DFT results

With r2SCAN+rVV10, we obtain for SnSiAs₂ (space group No. 160) a total magnetic moment per formula unit of 0.00 μB. With DFT-r2SCAN, we obtain for Cs₂LaCu₃F₁₂ (space group No. 166) a total magnetic moment per formula unit of 4.00 μB. Calculations on LuTaTc₂ (space group No. 225) with DFT-r2SCAN yield a total magnetic moment per formula unit of 0.00 μB. Calculations on Ba₂CaRuO₆ (space group No. 225) with WC (remark: not the ground state) yield a total magnetic moment per formula unit of 1.91 μB. With DFT-PBEsol, we obtain for Ba₂SbVO₆ (space group No. 225) (remark: another spin order may be lower) a total magnetic moment per formula unit of 2.0 μB. Calculations on AsS₂ (space group No. 4) with r2SCAN+rVV10 yield a total magnetic moment per formula unit of 0.00 μB. Calculations on LuEuGa₂ (space group No. 57) with PBE+U (remark: another spin order may be lower) yield a total magnetic moment per formula unit of 7.17 μB. Calculations on Ba3CaRu2O9 (space group P63/mmc) with DFT-r2SCAN yield a total magnetic moment per formula unit of 0.00 μB.